Computed values

- AgTe5 (Cmcm): r²SCAN+rVV10 interband ε2 (0.5 eV) 165, interband ε2 (0.75 eV) 86, interband ε2 (1 eV) 45, interband ε2 (1.25 eV) 31, interband ε2 (1.5 eV) 26, interband ε2 (2 eV) 16
- Ga<sub>2</sub>Pd<sub>2</sub>PtRh (Pmc2<sub>1</sub>, No. 26): r²SCAN interband ε2 (0.5 eV) 78, interband ε2 (0.75 eV) 57, interband ε2 (1 eV) 47, interband ε2 (1.25 eV) 36, interband ε2 (1.5 eV) 31, interband ε2 (2 eV) 22